Computed values

Compound	Symmetry	Functional	Result
Fe4GeAs3	R3	r2SCAN, with independent particles	k (film, λ = 248 nm) 2.76; film refractive index at 248 nm 2.01
BaAg2Sn2	I4/mmm	r2SCAN+rVV10, with independent particles	k (film, λ = 248 nm) 2.07; film refractive index at 248 nm 1.58
Ag4Cd4Ga3AlTe6Se6	P1	r2SCAN with the gap of HSE06, with independent particles	k (film, λ = 248 nm) 1.64